- a-Al$_{0.5}$Ti$_{0.5}$O$_{1.75}$: r2SCAN+rVV10 (remark: a learned potential made the glass) vibrational entropy at 300 K 1.77 k_B per atom, zero-point energy 82.8 meV/atom